Formula  Symmetry  Method  Result
monoclinic BaMgBe2F8  C2/m, #12  r2SCAN meta-GGA  principal EFG component Vzz at the Ba site -11.2 ×10²¹ V/m²; EFG asymmetry (Ba) 0.01; absolute value of the nuclear quadrupole coupling constant of barium 63.6 MHz; maximum barium nuclear quadrupole resonance (NQR) frequency 31.8 MHz; principal EFG component Vzz at the Mg site -1.35 ×10²¹ V/m²; EFG asymmetry (Mg) 0.36
orthorhombic Y2Pt2Cu  Immm, #71  r2SCAN meta-GGA  reflectivity at 450 nm 47 %; reflectivity at 550 nm 46 %; reflectivity at 633 nm 53 %; reflectivity at 650 nm 54 %
monoclinic HfWMo2Te8  C2, #5  r2SCAN+rVV10  V/N 26.7 Å3/atom
AlAsSb (Sb content 87.5%)/aluminum antimonide heterojunction, pseudomorphic on AlSb(001)  -  HSE06+SOC  conduction-band edge of AlSb above that of AlAs0.125Sb0.875 0.132 eV; valence-band edge of AlAs0.125Sb0.875 above that of AlSb -0.008 eV; calculated band gap of AlAs0.125Sb0.875 1.419 eV; calculated band gap of AlSb 1.543 eV